1. MgWC2 (space group R-3m): r²SCAN E_f 0.24 eV/atom